Calculated properties

Calculations on LaSc2 (space group C2/m) with r2SCAN yield an E above hull of 76 meV/atom, an E_coh per atom of 3.92 eV atom⁻¹, a density of states at the Fermi level of 1.30 per eV per atom, a Sommerfeld constant without mass enhancement of 9.21 mJ/(mol K²) and a mass per unit volume of 4.37 g/cc.

With r2SCAN, we obtain for Sr3Ni6As2P4 (space group Immm) an E above hull of 50 meV/atom, an E_coh per atom of 4.33 eV atom⁻¹, a density of states at the Fermi level of 0.60 per eV per atom, a Sommerfeld constant without mass enhancement of 21.3 mJ/(mol K²) and a mass per unit volume of 5.69 g/cc.

With r2SCAN, we obtain for Ni7Pd (space group P-6m2) an E above hull of 84 meV/atom, an E_coh per atom of 4.50 eV atom⁻¹, a density of states at the Fermi level of 1.37 per eV per atom, a Sommerfeld constant without mass enhancement of 25.84 mJ/(mol K²) and a mass per unit volume of 9.59 g/cc.

With r2SCAN, we obtain for Sc4CBi2 (space group I4/mmm) an E above hull of 0.0 meV/atom, an E_coh per atom of 4.87 eV atom⁻¹, a density of states at the Fermi level of 0.72 per eV per atom, a Sommerfeld constant without mass enhancement of 11.90 mJ/(mol K²), a mass per unit volume of 6.61 g/cc and a ΔH_f (incl. SOC) of -0.803 eV atom⁻¹.

With r2SCAN, we obtain for TiFeNi14 (space group P4/mmm) an E above hull of 43 meV/atom, an E_coh per atom of 4.76 eV atom⁻¹, a density of states at the Fermi level of 1.13 per eV per atom, a Sommerfeld constant without mass enhancement of 42.6 mJ/(mol K²) and a mass per unit volume of 8.86 g/cc.

With r2SCAN, we obtain for Th2PaS3 (space group P-3m1) an E above hull of 6 meV/atom, an E_coh per atom of 6.45 eV atom⁻¹, a density of states at the Fermi level of 0.93 per eV per atom, a Sommerfeld constant without mass enhancement of 13.20 mJ/(mol K²), a mass per unit volume of 9.70 g/cc and a ΔH_f (incl. SOC) of -1.932 eV atom⁻¹.

Calculations on Co4Ni15Ir (space group P4/mmm) with r2SCAN yield an E above hull of 30 meV/atom, an E_coh per atom of 4.77 eV atom⁻¹, a density of states at the Fermi level of 1.05 per eV per atom, a Sommerfeld constant without mass enhancement of 49.2 mJ/(mol K²), a mass per unit volume of 10.02 g/cc and a ΔH_f (incl. SOC) of 0.017 eV atom⁻¹.

Calculations on Ti2Be17 (space group R-3m) with r2SCAN yield an E above hull of 0.0 meV/atom, an E_coh per atom of 4.10 eV atom⁻¹, a density of states at the Fermi level of 0.19 per eV per atom, a Sommerfeld constant without mass enhancement of 8.6 mJ/(mol K²) and a mass per unit volume of 2.48 g/cc. Experimentally, it has a density of 2.46 g/cm³ (rhombohedral, X-ray density).

Calculations on Gd2AuAl6Si4 (space group R-3m) with r2SCAN yield an E above hull of 0.0 meV/atom, an E_coh per atom of 4.41 eV atom⁻¹, a density of states at the Fermi level of 0.25 per eV per atom, a Sommerfeld constant without mass enhancement of 7.5 mJ/(mol K²), a mass per unit volume of 5.07 g/cc and a ΔH_f (incl. SOC) of -0.443 eV atom⁻¹.

Calculations on Ir2HfSn (space group P63/mmc) with r2SCAN yield an E above hull of 139 meV/atom, an E_coh per atom of 6.61 eV atom⁻¹, a density of states at the Fermi level of 0.62 per eV per atom, a Sommerfeld constant without mass enhancement of 5.84 mJ/(mol K²), a mass per unit volume of 15.7 g/cc and a ΔH_f (incl. SOC) of -0.639 eV atom⁻¹.

Calculations on Zr2Ni9Zn (space group P4/mmm) with r2SCAN yield an E above hull of 37 meV/atom, an E_coh per atom of 4.87 eV atom⁻¹, a density of states at the Fermi level of 0.42 per eV per atom, a Sommerfeld constant without mass enhancement of 11.8 mJ/(mol K²) and a mass per unit volume of 8.79 g/cc.

Calculations on Cu6AlO8Cl (space group R-3m) with r2SCAN yield an E above hull of 27 meV/atom, an E_coh per atom of 4.30 eV atom⁻¹, a density of states at the Fermi level of 0.10 per eV per atom, a Sommerfeld constant without mass enhancement of 3.7 mJ/(mol K²) and a mass per unit volume of 5.32 g/cc.

With r2SCAN, we obtain for Fr2NaAu2 (space group C2/c) an E above hull of 35 meV/atom, a density of states at the Fermi level of 0.38 per eV per atom, a Sommerfeld constant without mass enhancement of 4.45 mJ/(mol K²), a mass per unit volume of 7.25 g/cc and a ΔH_f (incl. SOC) of -0.228 eV atom⁻¹.

Calculations on La2IrPd (space group P21/m) with r2SCAN yield an E above hull of 0.0 meV/atom, an E_coh per atom of 5.62 eV atom⁻¹, a density of states at the Fermi level of 0.54 per eV per atom, a Sommerfeld constant without mass enhancement of 5.12 mJ/(mol K²), a mass per unit volume of 9.67 g/cc and a ΔH_f (incl. SOC) of -0.831 eV atom⁻¹.

With r2SCAN, we obtain for BaZnAl2 (space group R-3m) an E above hull of 85 meV/atom, an E_coh per atom of 2.88 eV atom⁻¹, a density of states at the Fermi level of 0.58 per eV per atom, a Sommerfeld constant without mass enhancement of 5.48 mJ/(mol K²) and a mass per unit volume of 4.07 g/cc.

With r2SCAN, we obtain for PdPtBi (space group C2/m) an E above hull of 43 meV/atom, an E_coh per atom of 4.21 eV atom⁻¹, a density of states at the Fermi level of 0.45 per eV per atom, a Sommerfeld constant without mass enhancement of 3.21 mJ/(mol K²), a mass per unit volume of 13.89 g/cc and a ΔH_f (incl. SOC) of -0.110 eV atom⁻¹.

Calculations on YbTaRu2 (space group P4/mmm) with r2SCAN yield an E above hull of 0.0 meV/atom, an E_coh per atom of 6.05 eV atom⁻¹, a density of states at the Fermi level of 1.10 per eV per atom, a Sommerfeld constant without mass enhancement of 10.40 mJ/(mol K²), a mass per unit volume of 13.42 g/cc and a ΔH_f (incl. SOC) of -0.440 eV atom⁻¹.

Calculations on ScMgAuHg (space group F-43m) with r2SCAN yield an E above hull of 5 meV/atom, an E_coh per atom of 3.01 eV atom⁻¹, a density of states at the Fermi level of 0.53 per eV per atom, a Sommerfeld constant without mass enhancement of 5.00 mJ/(mol K²), a mass per unit volume of 10.01 g/cc and a ΔH_f (incl. SOC) of -0.647 eV atom⁻¹.

Calculations on MgGa3Al2 (space group Cmmm) with r2SCAN yield an E above hull of 104 meV/atom, an E_coh per atom of 2.88 eV atom⁻¹, a density of states at the Fermi level of 0.36 per eV per atom, a Sommerfeld constant without mass enhancement of 5.04 mJ/(mol K²) and a mass per unit volume of 4.62 g/cc.

With r2SCAN, we obtain for TiPdP (space group P-62m) an E above hull of 18 meV/atom, an E_coh per atom of 5.03 eV atom⁻¹, a density of states at the Fermi level of 0.47 per eV per atom, a Sommerfeld constant without mass enhancement of 3.33 mJ/(mol K²) and a mass per unit volume of 7.12 g/cc.

Calculations on YZrAs (space group I4/mmm) with r2SCAN yield an E above hull of 76 meV/atom, an E_coh per atom of 5.36 eV atom⁻¹, a density of states at the Fermi level of 0.80 per eV per atom, a Sommerfeld constant without mass enhancement of 5.64 mJ/(mol K²) and a mass per unit volume of 6.36 g/cc.

With r2SCAN, we obtain for VGaAl2 (space group I-4m2) an E above hull of 10 meV/atom, an E_coh per atom of 3.98 eV atom⁻¹, a density of states at the Fermi level of 0.17 per eV per atom, a Sommerfeld constant without mass enhancement of 1.56 mJ/(mol K²) and a mass per unit volume of 5.08 g/cc.

With r2SCAN, we obtain for Zr3AgN (space group Cmcm) an E above hull of 0.0 meV/atom, an E_coh per atom of 5.83 eV atom⁻¹, a density of states at the Fermi level of 0.66 per eV per atom, a Sommerfeld constant without mass enhancement of 7.80 mJ/(mol K²) and a mass per unit volume of 7.42 g/cc.

Calculations on HfTi2Ir2In3 (space group Amm2) with r2SCAN yield an E above hull of 15 meV/atom, an E_coh per atom of 5.27 eV atom⁻¹, a density of states at the Fermi level of 0.24 per eV per atom, a Sommerfeld constant without mass enhancement of 4.48 mJ/(mol K²), a mass per unit volume of 11.34 g/cc and a ΔH_f (incl. SOC) of -0.627 eV atom⁻¹.